PBEsol gives AgAsSnS4 (Imma) (remark: doubtful) an average electronic part of the relative permittivity of 11.77 and a direction-averaged n(0) of 3.431. r2SCAN+rVV10 predicts that TlAuCl2 (R-3m) has a formation energy from the elements of -0.64 eV per atom. r2SCAN gives Ag4SeS (P4mm) an ε(0) of 12.3. r2SCAN gives intermetallic ScHf2Sn (Cmcm) a Sn 5p orbital occupancy per atom of 3.4 and an occupied Sn 5p band center relative to the Fermi level of -2.35 eV. TASK predicts that TiMoVO6 (titanium molybdenum vanadium oxide) (P-31c) (on the lattice of TiMoTaO6) has a largest single-site spin moment (m_max) of 1.806 μ_B. r2SCAN+U predicts that Bi2NiO6 (bismuth nickel oxide) (P42/mnm) has a bulk modulus B of 154 GPa. r2SCAN + spin-orbit coupling gives intermetallic FeNiPd (I4mm) a spin magnetisation of 1.25 T. r2SCAN with HSE06 band edges gives interstitial O in delafossite CuInO2 (R-3m) a number of unpaired electrons in the +1 charge state of 1 and a number of unpaired electrons in the 0 charge state of 2. r2SCAN predicts that spinel CdSc2S4 has a ν of the strongest IR band of 229 cm^-1, an intensity of the strongest infrared line of 2319 km/mol, a sum of IR intensities of 4362 km/mol and a max. polar LO freq. of 389 cm^-1. r2SCAN+U+rVV10 gives AlCrO2Cl2 (Pmm2) an energy above the convex hull of 90 meV atom⁻¹ and a mass density of 3.29 g/cm3. r2SCAN with HSE06 band edges gives Zn at the Ga position in β-Ga2Se3 (Cc) (site 4a at 0 0.09 0) (remark: further charges may be stable) a luminescence band width at room temperature for capture of an electron by the defect with charge 0 of 0.27 eV. r2SCAN-L predicts that Rb2SnCl6 (rubidium tin chloride) (P-3m1) (remark: doubtful) has a hole effective mass (harmonic mean over directions) of 1.702 m₀.